Simulation summary

compound  symmetry  system  method  result  experiment
orthorhombic BeZnSeTe  Pmm2  -2% (010) biaxial strain  r2SCAN+D3(BJ)  calculated smallest direct gap 1.677 eV  -
cubic magnesium mercury selenide Mg₃HgSe₄  P4̄3m  -  SCAN0  calculated smallest direct gap 3.096 eV  -
triclinic C₈H₈O₂Te₂  P1̄  -  HSE06+D3  calculated smallest direct gap 1.280 eV  -
triclinic PTeS₂  P1  -  DFT (LDA)  calculated smallest direct gap 0.746 eV  -
Sn3SbO4F3  R3  on the lattice of Sn3AsO4F3  DFT-HSE06  calculated smallest direct gap 3.881 eV  -
tetragonal cesium potassium palladium hydride CsKPdH₂ (110) surface  I4mm  slab thickness = 9.0 Å  HLE17  calculated smallest direct gap 2.107 eV  -
trigonal titanium tin oxide TiSn₂O₆  P3̄1m  -  DFT-HSE06  calculated smallest direct gap 4.179 eV  -
orthorhombic LiInSSe  I2₁2₁2₁  -  HISS  calculated smallest direct gap 3.325 eV  -
orthorhombic indium gallium aluminum antimonide InGaAl₂Sb₄  Pmm2  -  MS1  calculated smallest direct gap 0.749 eV  -
rhombohedral In₂Al₅P₃As₄  R3m  external pressure of 4 GPa  M06-2X  calculated smallest direct gap 4.352 eV  -
orthorhombic HfTi₂SiO₈  Cmm2  external pressure of 1.5 GPa  r2SCAN+D3(BJ)-ATM  calculated smallest direct gap 2.132 eV  -
kesterite-type Cu₂ZnGeS₄  -  +1.5% (110) biaxial strain  PBE0-1/3  calculated smallest direct gap 3.315 eV  unstrained Cu2ZnGeS4 (kesterite, I-4): band gap 1.85 eV (direct)
tetragonal CO₂  P4₂/mnm  external pressure of 1 GPa  HSE06+D3  calculated smallest direct gap 8.906 eV  -
orthorhombic C₂Cl₄N₃P  Cmcm  external pressure of 2 GPa  r2SCAN+D3(BJ)  calculated smallest direct gap 3.812 eV  -
Sc2AlN3  C2/c  -  DFT-PBEsol  calculated smallest direct gap 1.487 eV  -
GaGeO3  P-31m  -  AM05  calculated smallest direct gap 2.444 eV  -
rhombohedral potassium indium bromide KInBr₃  R3  -  evGW0@r2SCAN  calculated smallest direct gap 4.066 eV  -
rhombohedral B₄PAsSb₂  R3m  -  HISS  calculated smallest direct gap 2.370 eV; hole mass (harmonic mean over directions) 0.228 m_e  -
HP1-SiS₂  -  -  N12-SX  calculated smallest direct gap 4.570 eV  -
CaTlO6I  P312  -  DFT-r2SCAN  calculated smallest direct gap 2.305 eV  -
Tl2PbBr4  C2/m  -  DD-r2SCANH  calculated smallest direct gap 3.655 eV  -
Mg6TiO8  Fm-3m  +1% uniaxial strain along [001]  DFT-HSE06  calculated smallest direct gap 5.582 eV; hole mass (harmonic mean over directions) 1.892 m_e; energy relative to the unstrained cell 0.619 meV/atom; uniaxial stress, positive in tension 1.970 GPa  -
rhombohedral Zn₄S₃Te  R3m  external pressure of 6 GPa  DFT-HSE06  calculated smallest direct gap 1.322 eV  -
tetragonal cadmium gallium selenide CdGa₂Se₄  P4̄2m  -  evGW0@r2SCAN  calculated smallest direct gap 2.302 eV  CdGa2Se4 (I-4): smallest direct gap 2.5 eV (photoconductivity)